In2Ga2N3As (Cm, No. 8) by PBEsol => unit cell volume 254.2 Å³, number of atoms in the cell 16, volume per atom 15.89 Å³
Sc2GaAl3N6 (Cm, No. 8) by PBE => unit-cell volume 235.6 Å³, number of formula units Z 2, volume per atom 9.816 Å³
Ru3NiGeSi3 (Pm) by PBEsol => volume of the unit cell 106.2 Å³, number of atoms in the cell 8, volume per atom 13.27 Å³
NiTa2O6 (P321, No. 150) by r2SCAN+U => conventional cell volume (Z = 3) 295.9 Å³
In4BiTe3 (I4/mmm) by r²SCAN => cell volume V 484.2 Å³, number of formula units Z 2, volume per atom 30.26 Å³
TaMoCo3Cu (R3m, No. 160) by HSEsol => conventional cell volume (hexagonal axes) 229.7 Å³, number of formula units Z 3
ScNi2Ge (P6_3/mmc, No. 194) by r²SCAN => unit-cell volume 112.9 Å³, number of atoms in the cell 8, volume per atom 14.11 Å³
Na2CdSe2 (Cmc2_1, No. 36) by r2SCAN+rVV10 => unit cell volume 492.4 Å³, number of formula units Z 4